Calculated properties

## tetragonal Si₃Ge(112) [diamond structure (110)] on α-SnWO₄(010)
r2SCAN+rVV10 with HSE06 band edges results
ΔEv (Si₃Ge relative to SnWO₄): 0.80 eV
ΔEc (Si₃Ge relative to SnWO₄): -0.15 eV

## rhombohedral GeSb₂Te₄(0001) on a rhombohedral IrF₃(011̄2) substrate
r2SCAN+rVV10 results
work of separation: 1.05 J m-2
minimum distance across the interface d_min: 2.55 angstrom
interfacial dipole energy: -2.66 eV

## Ba₄RhSbO₈ (Cmmm, orthorhombic), native rhodium interstitial
r2SCAN with HSE06 band edges results
remark: further charges may be stable
double donor level (+/2+) above Ev: 0.74 eV
double donor level (+/2+) below Ec: 1.11 eV

## Ni₂TiSn(1 0 0) (Fm3̄m, cubic), outermost layer TiSn, subsurface 2 Ni
r2SCAN results
work function φ: 3.87 eV

## W₂RhPt₅ (Amm2, orthorhombic)
r2SCAN results
DOS(EF) (with SOC): 0.35 per eV per atom
atomization energy per atom with SOC: 6.00 eV/atom

## OsOCl₂ (Immm, orthorhombic)
rVV10 results
lowest Γ-point phonon frequency excluding acoustic modes (imaginary reported as negative): 135.9 1/cm

## Cs3Pb2CdCl9 (P-3m1)
r2SCAN+rVV10 results
volume: 33.0 Å³/atom

## Ca₅Pd₂ (C2/c, monoclinic)
r2SCAN results
maximum phonon energy: 26 meV

## Ba₆Sr₅Mg (Immm, orthorhombic)
r2SCAN results
⟨q_Bader⟩(Ba): 0.50 e
⟨q_Bader⟩(Sr): -0.29 e
⟨q_Bader⟩(Mg): -1.55 e

## Sr₂SiTe₂S₂ (P2₁/m, monoclinic)
r2SCAN+rVV10 results
closest Si–S contact distance: 2.13 angstrom
closest Si–Te contact distance: 2.49 angstrom
closest Sr–S contact distance: 3.04 angstrom

## LiTlPtF₆ (P3̄1c, trigonal)
r2SCAN results
energy offset between the first and second valence bands: 0.09 eV

## MgNiIr (P4₃22, tetragonal)
r2SCAN results
phonon-limited resistivity along the most conductive direction at 300 K: 22.44 μΩ-cm
ratio of the largest to the smallest principal resistivity: 1.94
phonon-limited resistivity at 77 K from the Ziman formula (r2SCAN): 4.21 μΩ-cm
r2SCAN phonon-limited TCR at 300 K: 0.362 % per K
Drude momentum relaxation time at T = 300 K calculated with r²SCAN: 15.0 fs
Drude plasma frequency calculated with r2SCAN: 3.49 eV

## TlNb(PO₄)₂ (C2/m, monoclinic)
r2SCAN results
electron effective mass m*: 1.70 m_e

## Rb2AgNbS4 (Fddd), (001) surface, ending in Rb over 2 S, from the bulk band edges
r2SCAN+rVV10 results
CBM depth below vacuum: 2.47 eV

## C₅H₈ClN₃ (C2/m, monoclinic)
r2SCAN+rVV10 results
K0: 16 GPa

## Ta₂MnAl₃(123̄2) (R3̄m, rhombohedral)
r2SCAN results
work function φ: 4.21 eV

## ZrO2 (Pca21), Pt on Zr's site, in the growth that favours it most
r2SCAN with HSE06 band edges results
E_f(q = -4, EF = E_VBM): 15.37 eV

## molybdenum(IV) telluride (MoTe₂) (P6̄m2, hexagonal)
r2SCAN+rVV10 and r2SCAN results
conduction-band Fröhlich electron–phonon coupling constant: 0.071
binding energy of the electron polaron: 2.2 meV
effective mass of the electron polaron: 0.57 m_e
averaged LO-phonon energy ELO: 31 meV

## CaInP (P3m1, trigonal)
r2SCAN+rVV10 shifted to the HSE06 gap results
calculated E_onset − Eg: 1.02 eV
absorption threshold for vertical transitions at α = 10 μm⁻¹: 2.19 eV
direct contribution to the absorption coefficient at 589 nm: 7.1 per μm
ideal solar conversion efficiency of a 0.5 micron thick PV cell without phonon-assisted absorption: 10.0 %

## CsKS₃ (Cmc2₁, orthorhombic)
r2SCAN+rVV10 results
volume: 29.8 Å³/atom

## LaNiZnGa (R3m)
PET-OMat-S (machine-learned potential) results
c44: 28.33 GPa
VRH Poisson's ratio: 0.345
longitudinal wave velocity of the polycrystalline aggregate: 3.900 km s⁻¹
polycrystalline shear wave velocity: 1.896 km s⁻¹
θD^el: 233.8 K

## Ni₉Te₂S₄ (P321, trigonal)
r2SCAN results
density: 6.91 g/cm^3
energy relative to competing phases: 28 meV/atom
E_coh: 4.20 eV/atom
total DOS at the Fermi energy: 0.45 per eV per atom

## Mg2PdGa (P63/mmc)
r2SCAN results
N_4d(EF) of Pd in states/(eV·Pd atom): 0.12
N_4s(EF) of Ga in states/(eV·Ga atom): 0.047
N_4p(EF) of Ga in states/(eV·Ga atom): 0.60

## TiCr₅ (Cmmm, orthorhombic)
r2SCAN results
N_3d(EF) of Ti in states/(eV·Ti atom): 1.09
N_3d(EF) of Cr in states/(eV·Cr atom): 0.27

## CuC₂NH₂Br(1 1 1̄) (P1̄, triclinic), outermost layer Cu, subsurface NH, from the bulk band edges
HSE06 results
CBM depth below vacuum: 3.66 eV

## MgNbRuIr (F-43m), 193Ir Mössbauer spectrum
r2SCAN results
Ir isomer shift relative to Ir metal: 0.89 mm/s
QS(Ir): 0.00 mm/s

## Pb2YSbO6 (Fm-3m)
LDA results
electron effective mass m*: 0.30 m_e

## NiAg2In (I4/mmm), on the lattice of AuAg2In
HSE06 results
calculated Eg: 0.00 eV

## CsK₂Mg₂F₇ (I4/mmm, tetragonal)
r2SCAN results
cesium electric field gradient (Vzz): 1.75 ×10²¹ V/m²
asymmetry parameter of the electric field gradient at Cs: 0.00
magnitude of the Cs quadrupole coupling constant: 0.145 MHz
highest Cs NQR frequency: 0.031 MHz
potassium electric field gradient (Vzz): -1.06 ×10²¹ V/m²
asymmetry parameter of the electric field gradient at K: 0.00

## Cd3Hg3Se5Te (P3m1), -0.5% biaxial strain in the (10-10) plane
r2SCAN results
strain energy Es: 0.243 meV/atom
mean biaxial stress (tension positive): -0.282 GPa

## ordered Ba₀.₅Ca₀.₅Zn (P4/mmm, tetragonal)
r2SCAN results
N_5d(EF) of Ba in states/(eV·Ba atom): 0.95
N_3d(EF) of Ca in states/(eV·Ca atom): 0.75
N_3d(EF) of Zn in states/(eV·Zn atom): 0.005

## Ba₂PaSb₃ (C2/m, monoclinic)
r2SCAN+rVV10 results
energy above the convex hull: 0.0 meV/atom
E_coh: 4.35 eV/atom
density: 6.37 g/cm^3
SOC-corrected formation energy: -1.089 eV/atom